FeRu2V3 (P4/mmm, tetragonal); DFT-r2SCAN; average volume per atom 13.0 A^3/atom
Br6Mo (R-3, rhombohedral), under 8 GPa; DFT (LDA); average volume per atom 21.7 A^3/atom